DFT results

r²SCAN predicts that monoclinic barium magnesium disilicate (600 K) has a κ_ph ∥ a of 2.5 W/m-K, a κ_lat (b axis) of 1.5 W/m-K and a lattice part of the thermal conductivity along c of 2.6 W/m-K.

r²SCAN with HSE06 band edges gives the O self-interstitial in 2H-copper scandium oxide a zero-phonon transition energy for electron capture by the q = 0 defect of 2.03 eV, a d_FC (electron capture, initial charge state 0) of 0.46 eV, an average phonon energy for electron capture in charge state 0 of 52 meV, a classical activation energy for non-radiative electron capture by a centre of charge 0 of 1.34 eV, a free-to-bound emission peak (radiative electron capture, initial q = 0) of 1.57 eV and a full width at half maximum of the emission band at 300 K for electron capture at charge 0 of 0.42 eV.

PBEsol gives Ga2AlB2N5 (space group R3m) (at 9 GPa) a calculated bandgap energy of 2.65 eV.

r²SCAN predicts that cubic Sc7Sb (space group Fm-3m, No. 225) has a local magnetic moment on Sb of -0.04 μB.

HSE06 predicts that orthorhombic KCeMnTe3 (space group Cmcm, No. 63) has a calculated bandgap energy of 2.31 eV.

r²SCAN+U predicts that monoclinic RbFeRu2O8 (space group C2/m, No. 12) has an average QTAIM charge of Rb of 0.91 e, an average QTAIM charge of Fe of 1.93 e, an average QTAIM charge of Ru of 2.15 e and an average QTAIM charge of O of -0.89 e.

r²SCAN+U+rVV10 gives tetragonal Tl3MnCl5 (space group I4/mcm, No. 140) a zz component of the Mn electric-field-gradient tensor in its principal axis system of -1.40 ×10²¹ V/m², a Mn quadrupolar asymmetry parameter η_Q of 0.00, an abs(C_Q) for Mn of 11.2 MHz and a maximum manganese nuclear quadrupole resonance (NQR) frequency of 3.35 MHz.

r²SCAN predicts that monoclinic SrHfGeO5 (space group C2/c, No. 15) has an E_f of -3.02 eV per atom.